{"formula": "C₁₄H₁₄Cl₂Zr", "sg": "C2/c", "xc": "r2SCAN + SOC", "valence spin splitting [meV]": 0.00, "valence spin splitting coefficient α [eV Å]": 0.00, "conduction spin splitting [meV]": 0.00, "conduction spin splitting coefficient α [eV Å]": 0.00}
{"formula": "P-4m2 AlGaAs2(112) [zincblende (110)] on Fd-3m La2Zr2O7(110)", "xc": "r2SCAN+rVV10", "work of separation [J/m²]": 0.954, "shortest distance across [Å]": 1.77, "interface dipole [eV]": 1.74}
{"formula": "Mg2Pd", "sg": "I4/mmm", "case": "on the lattice of Ti2Pd", "xc": "r²SCAN", "lowest optical phonon at the zone centre (negative if imaginary) [cm⁻¹]": 206.3, "resistivity from phonons at 300 K (in the basal plane) [μΩ cm]": 3.748, "resistivity from phonons at 300 K (along c) [μΩ cm]": 4.505, "electron-phonon coupling constant λ": 0.173, "electrons' mean free path at 300 K [nm]": 27.36}
{"formula": "CoPd₃GeSi₃", "sg": "Pm", "xc": "PBEsol", "volume [Å³/atom]": 14.0}
{"formula": "NaZnSO4F", "sg": "C2/c", "case": "neutral S vacancy, 32-atom cell, from the pure elements", "xc": "r²SCAN", "formation energy [eV]": 14.11}
{"formula": "CaIrP", "sg": "P2₁3", "xc": "r²SCAN", "wavelength (dip in reflectance) [nm]": 700, "reflectance (dip in reflectance) [%]": 44}
{"formula": "ordered W₀.₂₅Mo₀.₇₅S₁.₅Se₀.₅", "sg": "Imm2", "case": "at 1 GPa", "xc": "GFN1-xTB (tight binding)", "remark": "doubtful: it relaxed to a cell whose proportions differ from the given one's by over 8%", "hole mass (harmonic mean over directions) [m_e]": 1.117}
{"formula": "HfMoO₅", "sg": "C2/c", "xc": "HSE06", "formation energy [eV/atom]": -2.58}
{"formula": "B2 NiAl", "sg": "Pm3̄m", "case": "nickel-site iridium (Ir(Ni)), 1/16 substitution", "xc": "optB88-vdW", "remark": "doubtful: it includes the strain energy of another functional's geometry", "substitution energy [eV]": -0.50}
{"formula": "Pd₅Ni₂Si₂Ge₂", "sg": "P3m1", "xc": "r²SCAN", "formation energy [eV/atom]": -0.36}
{"formula": "Fr2BaCl4", "sg": "I4/mmm", "xc": "PBEsol", "lowest optical phonon at the zone centre (negative if imaginary) [cm⁻¹]": -38.22, "mean electronic relative permittivity": 2.550, "long-wavelength refractive index (mean over directions)": 1.597, "birefringence (extraordinary less ordinary index)": 0.033}
{"formula": "Y3Si6N11", "sg": "P4bm", "xc": "r²SCAN", "vibrational free energy (50 K) [meV/atom]": 98, "vibrational free energy (100 K) [meV/atom]": 97, "vibrational free energy (200 K) [meV/atom]": 91, "vibrational free energy (298 K) [meV/atom]": 80, "vibrational free energy (600 K) [meV/atom]": 17, "vibrational free energy (1000 K) [meV/atom]": -118}
{"formula": "Pt₂PdAl", "sg": "Fmmm", "xc": "r²SCAN", "electrons per atom (filled shells, Pt 5d)": 9.0, "band centre from the Fermi level (filled shells, Pt 5d) [eV]": -3.30, "electrons per atom (filled shells, Pd 4d)": 9.3, "band centre from the Fermi level (filled shells, Pd 4d) [eV]": -3.16, "electrons per atom (filled shells, Al 3p)": 2.0, "band centre from the Fermi level (filled shells, Al 3p) [eV]": -4.53}
{"formula": "In₂TeSe₂", "sg": "C2/m", "case": "electron transport", "xc": "HSE06 + SOC", "highest power factor over relaxation time (300 K) [×10¹⁰ W/(m K² s)]": 13, "highest power factor over relaxation time (600 K) [×10¹⁰ W/(m K² s)]": 34, "highest power factor over relaxation time (900 K) [×10¹⁰ W/(m K² s)]": 51}
{"formula": "Sr₆AlIr₂O₁₂", "sg": "C2/m", "xc": "r²SCAN", "magnetic moment [μB/atom]": 0.14}
{"formula": "Ca₂CrRuO₆", "sg": "P2₁/c", "case": "99Ru Mössbauer resonance", "xc": "r²SCAN", "isomer shift against Ru metal (Ru) [mm/s]": 0.00, "quadrupole coupling (Ru) [mm/s]": -0.08, "field gradient Vzz (Ru) [×10²¹ V/m²]": -1.04, "field gradient's asymmetry (Ru)": 0.33}
{"formula": "Cs₃SbS₄·H₂O", "sg": "P2₁/c", "case": "(010) face, outermost layer a half layer of S, subsurface Cs, Cs, H, Cs, HO, 3 S, Sb, Sb, 3 S, HO, Cs, H, Cs, Cs and 2 S", "xc": "r2SCAN+rVV10", "surface energy [J/m2]": 0.26}
{"formula": "SrPd₂Si₂", "sg": "Fddd", "xc": "r²SCAN", "unscreened plasma energy of free electrons [eV]": 3.76, "least unscreened plasma energy over polarisations [eV]": 3.59, "lowest plasmon [eV]": 13.12, "plasmonic quality −ε1/ε2 at 633 nm": 0.84, "sunlight absorbed by an opaque piece [%]": 39, "daylight through a 10 nm film [%]": 50}
{"formula": "LaCoB₃O₇", "sg": "Cmme", "xc": "r2SCAN+U", "remark": "without LO-TO splitting", "highest zone-center phonon [cm-1]": 1154}
{"formula": "Sr₆Tl₂Ga₉Al₆Ge₃₁", "sg": "R3", "xc": "r²SCAN", "formation energy [eV/atom]": -0.21}
{"formula": "In₂Te₃", "sg": "I4₁md", "xc": "r2SCAN + SOC", "undoped Seebeck coefficient (a, 900 K) [μV/K]": -11, "undoped Seebeck coefficient (c, 900 K) [μV/K]": -392}
{"formula": "Ba₄NiBiO₈", "sg": "Cmmm", "xc": "r²SCAN", "density [g/cm³]": 6.997, "mean distance to the nearest neighbour [Å]": 2.205, "lattice constant a [Å]": 5.818, "lattice constant b [Å]": 13.29, "lattice constant c [Å]": 5.801, "mean distance from the Bi site to its 6 nearest neighbours [Å]": 2.144}
{"formula": "ordered Cs₀.₂₅Rb₀.₇₅O", "sg": "C2", "xc": "PBEsol", "volume [Å³/atom]": 22.5}
{"formula": "orthorhombic Ti₉Se₂(100)/rhombohedral RbLuS₂(0001)", "xc": "r2SCAN+rVV10", "remark": "this method failed a lab check: work of separation", "work of separation [J/m²]": 0.29}